We ran PET-OMat-S (machine-learned potential) on tetragonal TiTaNb2N4 (P4mm) and found that its lowest optical-branch frequency at the BZ center (negative for an imaginary mode) is 80.85 cm^-1. When tetragonal ordered Nb0.5Ta0.5W (P4/mmm) is calculated with GGA-PBEsol, the lowest optical-branch frequency at the BZ center (negative for an imaginary mode) is 142.7 cm^-1, the phonon contribution to the basal-plane electrical resistivity at room temperature is 4.665 micro-ohm cm, the phonon-limited resistivity along the c axis at room temperature is 4.684 micro-ohm cm, the electron-phonon mass enhancement parameter λ is 0.281 and the electron MFP at room temperature is 15.58 nm. We ran PBE+D3(BJ) on CdCl2 (R-3m) (at 3 GPa) and found that its lowest optical-branch frequency at the BZ center (negative for an imaginary mode) is 143.4 cm^-1, its directionally averaged lattice thermal conductivity κ_L at room temperature is 3.301 W/(m·K), its 300 K lattice thermal conductivity (LTC) transverse to the c axis is 3.837 W/(m·K), its κ_L along the c axis at room temperature is 2.230 W/(m·K) and its average κ_L at room temperature (isotopically pure) is 3.332 W/(m·K). We ran GGA-PBE on trigonal NiSn2 (P-3m1) and found that its lowest optical-branch frequency at the BZ center (negative for an imaginary mode) is 76.93 cm^-1. We ran MACE-MPA-0 (machine-learned potential) on trigonal In2GaN3 (P-3m1) and found that its lowest optical-branch frequency at the BZ center (negative for an imaginary mode) is 75.81 cm^-1. When orthorhombic HgZn2Se3 (Imm2) is calculated with GGA-PBEsol, the lowest optical-branch frequency at the BZ center (negative for an imaginary mode) is 33.54 cm^-1. We ran r²SCAN on HfSiO4 (Cmmm) and found that its lowest optical-branch frequency at the BZ center (negative for an imaginary mode) is 152.9 cm^-1. We ran GGA-PBEsol on orthorhombic Al2GaN3 (Immm) and found that its lowest optical-branch frequency at the BZ center (negative for an imaginary mode) is 192.2 cm^-1, its directionally averaged lattice thermal conductivity κ_L at room temperature is 24.76 W/(m·K) and its average κ_L at room temperature (isotopically pure) is 24.93 W/(m·K). When trigonal HfTa3Al2C2 (P3m1) is calculated with GGA-PBEsol, the lowest optical-branch frequency at the BZ center (negative for an imaginary mode) is 61.89 cm^-1, the phonon contribution to the basal-plane electrical resistivity at room temperature is 15.97 micro-ohm cm, the phonon-limited resistivity along the c axis at room temperature is 59.79 micro-ohm cm, the electron-phonon mass enhancement parameter λ is 0.286 and the electron MFP at room temperature is 8.782 nm. We ran LDA on trigonal AlBPSb (P3m1) and found that its lowest optical-branch frequency at the BZ center (negative for an imaginary mode) is 87.47 cm^-1. When Al3P2As (I-4m2) is calculated with PET-MAD-S 1.6 (machine-learned potential), the lowest optical-branch frequency at the BZ center (negative for an imaginary mode) is 112.8 cm^-1, the directionally averaged lattice thermal conductivity κ_L at room temperature is 56.50 W/(m·K), the 300 K lattice thermal conductivity (LTC) transverse to the c axis is 64.18 W/(m·K) and the average κ_L at room temperature (isotopically pure) is 56.50 W/(m·K). We ran MACE-MPA-0 (machine-learned potential) on ScGaAlN3 (P3m1) and found that its lowest optical-branch frequency at the BZ center (negative for an imaginary mode) is 111.9 cm^-1. When trigonal TaVC (P3m1) is calculated with r²SCAN, the lowest optical-branch frequency at the BZ center (negative for an imaginary mode) is 173.5 cm^-1, the phonon contribution to the basal-plane electrical resistivity at room temperature is 25.12 micro-ohm cm, the phonon-limited resistivity along the c axis at room temperature is 20.39 micro-ohm cm, the electron-phonon mass enhancement parameter λ is 0.185 and the electron MFP at room temperature is 11.38 nm. When rhombohedral ordered Ga0.5Al0.5P (R3m) is calculated with GGA-PBEsol, the lowest optical-branch frequency at the BZ center (negative for an imaginary mode) is 89.85 cm^-1, the directionally averaged lattice thermal conductivity κ_L at room temperature is 48.20 W/(m·K), the 300 K lattice thermal conductivity (LTC) transverse to the c axis is 52.32 W/(m·K), the κ_L along the c axis at room temperature is 39.95 W/(m·K) and the average κ_L at room temperature (isotopically pure) is 49.38 W/(m·K). When trigonal InBPSb (P3m1) is calculated with PET-OMAD-S (machine-learned potential), the lowest optical-branch frequency at the BZ center (negative for an imaginary mode) is 69.74 cm^-1, the directionally averaged lattice thermal conductivity κ_L at room temperature is 24.82 W/(m·K), the 300 K lattice thermal conductivity (LTC) transverse to the c axis is 28.34 W/(m·K), the κ_L along the c axis at room temperature is 17.77 W/(m·K) and the average κ_L at room temperature (isotopically pure) is 25.28 W/(m·K). When tetragonal ordered Al0.5Ga0.5N (P-4m2) is calculated with GGA-PBEsol, the lowest optical-branch frequency at the BZ center (negative for an imaginary mode) is 161.0 cm^-1, the directionally averaged lattice thermal conductivity κ_L at room temperature is 104.5 W/(m·K), the 300 K lattice thermal conductivity (LTC) transverse to the c axis is 121.6 W/(m·K), the κ_L along the c axis at room temperature is 70.21 W/(m·K) and the average κ_L at room temperature (isotopically pure) is 112.1 W/(m·K).